Computed values

Compound & Space group & Functional & Result \\
\hline
Mg3Nb2O8 & Cmce & r²SCAN & average QTAIM charge of Mg 1.77 e; average QTAIM charge of Nb 2.71 e; average QTAIM charge of O -1.34 e \\
Ca2Pd3Sb2 & C2/m & r²SCAN & V$_{zz}$(Ca) 1.52 ×10²¹ V/m²; electric field gradient asymmetry η at the calcium nucleus 0.24; magnitude of e²qQ/h at the Ca site 1.50 MHz; highest Ca NQR frequency 0.320 MHz; V$_{zz}$(Sb) -14.4 ×10²¹ V/m²; electric field gradient asymmetry η at the antimony nucleus 0.85 \\